| formula | symmetry | system | theory | remark | result |
|---|---|---|---|---|---|
| Al2 Pd1 Yb1 | No. 63 | - | PBEsol with spin–orbit coupling | - | highest phonon energy 40 meV |
| amorphous AlN | - | Y on Al's site, mean over sites | HSE | this method failed its lab check in oxides; a learned potential made the glass; the carrier often lies away from the defect | transition level above valence band (+1/0) 0.58 eV; transition level below conduction band (+1/0) 2.94 eV; transition level above valence band (0/-1) 3.32 eV; transition level below conduction band (0/-1) 0.20 eV |
| MgBe3P2N6 | P1 | - | HSE | - | calculated band gap 6.25 eV |
| RuIr3 | I4/mmm | - | r²SCAN | - | formation energy -0.04 eV per atom |
| Ca2 Pt1 Sr1 Y1 | No. 123 | - | r²SCAN | - | interband ε2 (0.5 eV) 51; interband ε2 (0.75 eV) 35; interband ε2 (1 eV) 30; interband ε2 (1.25 eV) 23; interband ε2 (1.5 eV) 16; interband ε2 (2 eV) 13 |
| As1 Sc2 | No. 129 | - | LDA | - | lowest optical phonon at the zone centre (negative if imaginary) 123.3 cm⁻¹ |
| Ba2Au3Sn4Ge | P-4m2 | - | r²SCAN | - | elastic constant (C11) 80.4 GPa; elastic constant (C12) 46.8 GPa; elastic constant (C13) 52.9 GPa; elastic constant (C33) 91.8 GPa; elastic constant (C44) 24.6 GPa; elastic constant (C66) 19.9 GPa |
| Au1 Pd1 Pu1 Rh1 | No. 47 | - | r²SCAN | - | states at the Fermi level per eV per atom of its element (Pu 6d) 0.13; states at the Fermi level per eV per atom of its element (Pu 5f) 1.05; states at the Fermi level per eV per atom of its element (Rh 4d) 0.35; states at the Fermi level per eV per atom of its element (Pd 4d) 0.059; states at the Fermi level per eV per atom of its element (Au 5d) 0.015 |
| Cl5 Fe1 K1 Tl1 | No. 15 | - | r2SCAN+U+rVV10 | - | magnetic moment 0.00 μB per atom |
| Fe3 Sn2 Ti2 | No. 160 | - | r²SCAN | - | electrons per atom (filled shells, Ti 3d) 2.9; band centre from the Fermi level (filled shells, Ti 3d) -1.68 eV; electrons per atom (filled shells, Fe 3d) 6.8; band centre from the Fermi level (filled shells, Fe 3d) -2.44 eV; electrons per atom (filled shells, Sn 5s) 1.4; band centre from the Fermi level (filled shells, Sn 5s) -8.27 eV |
| Ag7 Ca1 Zn5 | No. 44 | - | r²SCAN | - | interband ε2 (3 eV) 4.2; interband ε2 (5 eV) 4.4 |
| C7H7LiO4 | P21/c | - | HSE | - | calculated layer band gap 4.39 eV |
| Ag1 Au1 Pd1 | No. 12 | - | r²SCAN | - | calculated band gap with spin-orbit coupling 0.00 eV |
| Mg2SrWO6 | C2/m | - | LDA | - | formation energy -2.90 eV per atom |
| Ag1 In1 Pd1 Rh1 | No. 216 | - | r²SCAN | - | unscreened plasma energy of free electrons 5.23 eV; plasmonic quality −ε1/ε2 at 633 nm 0.20; sunlight absorbed by an opaque piece 41 %; daylight through a 10 nm film 27 %; mean interband ε2 from 800 to 2500 nm 26 |
| Ag2SnSe3 | Imm2 | - | r2SCAN with spin–orbit coupling | The undoped crystal's own electrons and holes change the coefficient by 10 μV/K or more up to 10²⁰ per cm³ at 300 K, up to 10²⁰ at 600 K and up to 10²⁰ at 900 K, and the second set's often at heavier doping and lower temperature too. Those values, of which some even have their sign reversed, hang on the overlap, and on giving electrons and holes the same relaxation time. r2SCAN can close a real gap | undoped conductivity over relaxation time (a, 300 K) 5.5 ×10¹⁸ per Ω m s; undoped conductivity over relaxation time (a, 600 K) 11 ×10¹⁸ per Ω m s; undoped conductivity over relaxation time (a, 900 K) 19 ×10¹⁸ per Ω m s; undoped conductivity over relaxation time (b, 300 K) 0.97 ×10¹⁸ per Ω m s; undoped conductivity over relaxation time (b, 600 K) 2.1 ×10¹⁸ per Ω m s; undoped conductivity over relaxation time (b, 900 K) 3.2 ×10¹⁸ per Ω m s |
| C5 Zr8 | No. 166 | - | r²SCAN | - | bulk modulus 159 GPa |
| CuSeS | Pmn21 | - | r²SCAN | - | absorption of a small sphere in water (400 to 700 nm) 18 μm²/μm³; absorption of a small sphere in water (700 to 1350 nm) 19 μm²/μm³ |
| O7 Si2 V2 | No. 2 | - | r2SCAN+U and HSE06 | - | electronic permittivity 3.54; ionic permittivity 5.87; refractive index 1.88; birefringence 0.125; reflectance below the gap 0.094; electronic polarisability 13.0 Å³ per formula unit |
| AcVO4 | I41/amd | - | r²SCAN | - | electrons per atom (filled shells, Ac 6d) 1.0; band centre from the valence band top (filled shells, Ac 6d) -2.25 eV; electrons per atom (filled shells, Ac 5f) 0.4; band centre from the valence band top (filled shells, Ac 5f) -1.61 eV; electrons per atom (filled shells, V 3d) 3.0; band centre from the valence band top (filled shells, V 3d) -2.72 eV |
| Ni21B6Sb2 | Fm-3m | - | r²SCAN | - | field gradient Vzz (B) 0.30 ×10²¹ V/m²; field gradient's asymmetry (B) 0.00; quadrupole coupling size (B) 0.297 MHz; highest NQR line (B) 0.148 MHz; field gradient Vzz (Sb) 0.00 ×10²¹ V/m² |
| Ba8 Li2 Mn2 O24 Te3 W1 | No. 160 | - | r2SCAN+U | - | magnetic moment 0.00 μB per atom |
| Li1 Na1 Te4 Y2 | No. 10 | - | r2SCAN shifted to the HSE06 gap with spin–orbit coupling | - | calculated onset above band gap 1.05 eV; onset of direct absorption at 10 per μm 2.69 eV; direct absorption at 589 nm 0.00 per μm; efficiency of an ideal solar cell 0.5 μm thick by direct absorption 6.8 % |
| In2 Se3 Tl2 | No. 189 | - | HSE06+D3 | - | magnetic moment 0.00 μB per atom |
| Bi5 In2 O12 | No. 12 | - | r2SCAN+rVV10 | - | density 8.96 g/cm³; energy above competing phases 77 meV/atom; cohesive energy 4.06 eV/atom; states at Fermi level 0.32 per eV per atom |
| Br3 Cs1 Mn1 | No. 194 | under biaxial strain of +2% in the (0001) plane | GGA-PBEsol | not the ground state; doubtful | hole mass (harmonic mean over directions) 1.185 m_e |
| Br1 S1 V1 | No. 11 | - | HSE | - | calculated least direct gap 1.31 eV |
| Ni5 Ru1 V2 | No. 55 | - | r²SCAN | - | quadrupole coupling size (Ru) 74.9 MHz; highest NQR line (Ru) 22.4 MHz |
| Nb2Rh2GaSb | I-42d | - | r2SCAN with spin–orbit coupling | The undoped crystal's own electrons and holes change the coefficient by 10 μV/K or more up to 10¹⁸ per cm³ at 600 K and up to 10¹⁹ at 900 K, and the second set's often at heavier doping and lower temperature too. Those values, of which some even have their sign reversed, hang on the gap, and on giving electrons and holes the same relaxation time. HSE06 gives these bands a gap of 0.91 eV | undoped Seebeck coefficient (300 K) -258 μV/K; undoped Seebeck coefficient (600 K) -163 μV/K; undoped Seebeck coefficient (900 K) -156 μV/K |
| Cd2 Se1 Te3 Zn2 | No. 115 | - | MACE-MPA-0 (machine-learned potential) | without LO-TO splitting | highest zone-center phonon 190 cm⁻¹ |
| La4 Ru1 Sn3 | No. 25 | - | r²SCAN | - | states at the Fermi level per eV per atom of its element (La 5d) 0.70; states at the Fermi level per eV per atom of its element (La 4f) 0.062; states at the Fermi level per eV per atom of its element (Ru 4d) 0.26; states at the Fermi level per eV per atom of its element (Sn 5s) 0.016; states at the Fermi level per eV per atom of its element (Sn 5p) 0.28 |
| Ca1 La3 Mg5 | No. 164 | - | r²SCAN | - | magnetic moment 0.00 μB per atom |